Calculated properties

CsHF2 (R-3m) by DFT (r2SCAN) => atomic volume 23.4 A^3/atom
NaFeNbS3 (P2_1/m) by DFT (r2SCAN) => shortest Fe–S bond length 2.26 Å, shortest Nb–S bond length 2.48 Å, shortest Na–S bond length 2.83 Å